DFT results

r2SCAN run on Sc3Hf2N4 [R-3m], +1% uniaxial strain along [0001] finished: mean atomic volume = 13.0 Å³ per atom
r2SCAN run on orthorhombic ScRuSi(201) slab finished: vacuum work function = 3.81 eV
r2SCAN run on YBiCu2O2S2 [P4mm, No. 99] finished: shear modulus G = 41.9 GPa, Young's modulus E = 110 GPa, Poisson coefficient = 0.31, density ρ = 6.95 g/cm3, inverse volume compressibility = 94.6 GPa, universal elastic anisotropy index = 0.39
r2SCAN run on Ti2VAlC [P4/mmm] finished: elastic constant C11 = 356 GPa, elastic constant C12 = 67.0 GPa, elastic constant C13 = 84.3 GPa, elastic constant C33 = 306 GPa, elastic constant C44 = 101 GPa, elastic constant C66 = 86.4 GPa
r²SCAN+rVV10 run on MgZnTe2 [Pmn21] (remark: without LO-TO splitting) finished: highest-frequency Γ mode without LO–TO splitting = 278 cm-1
r2SCAN run on LaIrSi(110) slab [P2_13, No. 198], top layer La, then LaIrSi finished: mean in-plane tensile surface stress = 0.8 N/m
r2SCAN run on BeZnSn2As4(114) slab [I-4, No. 82] finished: surface energy σ = 0.83 J/m2
r2SCAN run on CuZnGa [Pnma, No. 62] finished: n(Cu 3d) per atom summed over filled states = 9.7, occupied Cu 3d band center relative to the Fermi level = -3.76 eV, n(Zn 3d) per atom summed over filled states = 10, occupied Zn 3d band center relative to the Fermi level = -7.65 eV, n(Ga 4s) per atom summed over filled states = 1.5, occupied Ga 4s band center relative to the Fermi level = -6.53 eV
HSE06 run on K2CdGe [Cmcm], at 2 GPa finished: mean atomic volume = 31.3 Å³ per atom
r²SCAN+U run on CaMn7O12 [Im-3], neutral O vacancy, O-rich finished: formation energy = 3.24 eV
r²SCAN with HSE06 band edges run on Cu2ZnSnS4 [Pmn2_1, No. 31], Fe substitutional on Sn (Fe_Sn) finished: (0/-1) CTL above the VBM = 0.10 eV, (0/-1) CTL below the CBM = 1.12 eV
r²SCANh run on Ga3Al5O12 [P-1] finished: net magnetization = 0.00 μB/atom
r2SCAN run on Ni6Pt12Cu [R-3] finished: n(Ni 3d) per atom summed over filled states = 8.7, occupied Ni 3d band center relative to the Fermi level = -2.08 eV, n(Pt 5d) per atom summed over filled states = 9.0, occupied Pt 5d band center relative to the Fermi level = -3.59 eV, n(Cu 3d) per atom summed over filled states = 9.7, occupied Cu 3d band center relative to the Fermi level = -2.51 eV
r2SCAN run on BaLaRh4 [F-43m, No. 216] finished: λep = 0.50, relative contribution of the three lowest phonon branches to λ = 16 %, SC transition temperature (Tc) = 0.93 K, anisotropic superconducting transition temperature = 0.83 K, Tc^McMillan = 1.0 K, Tc (Allen-Dynes) = 1.1 K
r²SCAN+rVV10 with HSE06 band edges run on Fm-3m PbSe(111)/Pbca ZnSb(001) heterojunction finished: VBO (PbSe − ZnSb) = 0.38 eV
r²SCAN+U run on NaLiCoO3 [C2/c, No. 15] finished: average electron effective mass = 2.70 m_0
Boltzmann equation in r²SCAN run on ZnBe2S3 [I-4m2], temperature: 300 finished: mean phonon thermal conductivity at 300 K calculated with the r2SCAN functional = 29.2 W m⁻¹ K⁻¹, lattice thermal conductivity along the least conductive direction at 300 K (BTE, r2SCAN) = 18.04 W m⁻¹ K⁻¹, anisotropy factor κ_lat(max)/κ_lat(min) at T = 300 K from the BTE with the r2SCAN meta-GGA = 1.93, average phonon linewidth-to-frequency ratio at 300 K from the Boltzmann transport equation with r2SCAN = 0.63 %, r2SCAN BTE coherent share of κ_lat at 300 K = 0.48 %
r2SCAN run on Fe2CoPd3 [Cmmm, No. 65] finished: ħω_p (intraband, unscreened) = 6.14 eV, minimum unscreened plasma energy over polarizations = 5.81 eV, −ε′/ε″ (633 nm) = 0.29, percentage of solar radiation absorbed by an opaque slab = 34 %, fraction of daylight transmitted by a 10-nm-thick film = 19 %, width of the hyperbolic region = 0.00 eV
r2SCAN run on monoclinic Ga2O3, F-S pair (F_O–S_O) (remark: the host may rearrange around F_O–S_O(+5); F_O–S_O(+5) may not be converged) finished: metastable (+5/+4) CTL above the VBM = 0.42 eV
r2SCAN run on Zn2SiO4 [R-3, No. 148] finished: E_f = -2.26 eV atom⁻¹ [expt.: formation enthalpy -1642 kJ/mol (trigonal)]
HSE06 run on 4H-SiC, O-S pair (O_C–S_C) finished: (+2/+1) CTL above the VBM = 2.71 eV, (+2/+1) CTL below the CBM = 0.43 eV, (+1/0) CTL above the VBM = 2.85 eV, (+1/0) CTL below the CBM = 0.29 eV
r²SCAN+rVV10 run on InSe3 [P1] finished: mean Bader effective charge QB of In = 1.10 e, mean Bader effective charge QB of Se = -0.37 e
r2SCAN run on LuSi2NbO8 [I-4, No. 82], neutral missing Si atom (v_Si) (site 2 of 2), 48 atoms/cell finished: total magnetic moment per cell = 4 μ_B, largest local magnetic moment (spin contribution) = 0.744 μ_B
r²SCAN and r²SCAN+rVV10 run on ZnGa2TeSe3 [P1, No. 1] (remark: signs depend on the cell's orientation) finished: EO coefficient r42 = 0.74 pm/V, EO coefficient r31 = 0.58 pm/V, EO coefficient r51 = -0.51 pm/V, EO coefficient r32 = -0.45 pm/V, EO coefficient r43 = -0.41 pm/V, EO coefficient r33 = 0.31 pm/V